Computed values

Ti2CoPd intermetallic in P4/mmm by DFT-r2SCAN → size of the Co NMR quadrupolar coupling CQ 7.51 MHz, highest Co NQR frequency 1.61 MHz, Vzz(Pd) -4.76 ×10²¹ V/m², electric field gradient asymmetry η at the palladium nucleus 0.00, size of the Pd NMR quadrupolar coupling CQ 76.0 MHz, highest Pd NQR frequency 22.8 MHz
zirconium platinum germanide (ZrPtGe) in F-43m, temp. 300 K by DFT-r2SCAN → Λ_median of heat-carrying phonons 63 nm, median group velocity vg of the heat carriers 2.4 km s⁻¹, thermal-conductivity-weighted median phonon lifetime 22 ps
niobium aluminum boride (Nb3AlB8) in P6/mmm by DFT-r2SCAN → reflectance dip wavelength 470 nm, reflectance at the local minimum of the reflection spectrum 49 %
silver manganese chloride (AgMnCl4) in C2/c by DFT-HSE06 → largest sphere-integrated Mn moment magnitude 3.79 μB